tetragonal BaIn<sub>2</sub>Al<sub>2</sub> [#139] by DFT-r2SCAN -> magnitude of the In quadrupole coupling constant 210 MHz, highest In NQR frequency 35.0 MHz, Al-site V<sub>zz</sub> -1.02 ×10²¹ V/m², (V<sub>xx</sub> − V<sub>yy</sub>)/V<sub>zz</sub> at the Al site 0.00, magnitude of the Al quadrupole coupling constant 3.60 MHz, highest Al NQR frequency 1.08 MHz
orthorhombic TiMoNi [#69] by SevenNet-l3i5 (machine-learned potential) (remark: doubtful: it relaxed to a cell whose proportions differ from the given one's by over 8%) -> frequency of the lowest Γ-point optical mode (negative values denote imaginary frequencies) 82.67 cm-1
orthorhombic MgZnSb<sub>4</sub> [#22], (1 1 0)-oriented surface by r²SCAN+rVV10 -> γ<sub>surf</sub> 0.58 J/m²
trigonal Ag<sub>2</sub>MnF<sub>6</sub> [#147] by r²SCAN+U -> in-plane (ab) electron effective mass 1.8 m0, electron m* (∥ c) 1.9 m0
tetragonal SrIn<sub>2</sub>Se<sub>4</sub> [#97] by r²SCAN+rVV10 shifted to the HSE06 gap -> calculated blueshift of the absorption onset from the bandgap 0.08 eV, E<sub>onset</sub> (direct absorption, α = 10/μm) 3.20 eV, α at 589 nm (direct transitions only) 0.00 per μm, maximum theoretical PV efficiency for a 0.5-micrometer-thick absorber (direct absorption only) 8.3 %
CsRbCo2Cl6 [C2/c] by r²SCAN+U+rVV10 -> Cs-site V<sub>zz</sub> 6.74 ×10²¹ V/m², (V<sub>xx</sub> − V<sub>yy</sub>)/V<sub>zz</sub> at the Cs site 0.32, magnitude of the Cs quadrupole coupling constant 0.559 MHz, highest Cs NQR frequency 0.119 MHz, Rb-site V<sub>zz</sub> 1.93 ×10²¹ V/m², (V<sub>xx</sub> − V<sub>yy</sub>)/V<sub>zz</sub> at the Rb site 0.43
Cs2UI4F2 [C2/m] by r²SCAN+U -> formation energy from the elements -2.21 eV atom⁻¹
triclinic GaGeF<sub>7</sub> [#2] by r²SCAN+rVV10 -> mass density 4.50 g/cc, E<sub>compound</sub> − E<sub>competing</sub> phases 7 meV/atom, cohesive energy (E<sub>coh</sub>) 4.21 eV atom⁻¹